Calculations on CePt₂Zn₃ (P6/mmm, No. 191) with DFT-PBEsol yield an average volume per atom of 17.1 Å3/atom.

With r2SCAN+rVV10, we obtain for RbAl₂Br₈ (C2/m, No. 12) an average volume per atom of 33.8 Å3/atom.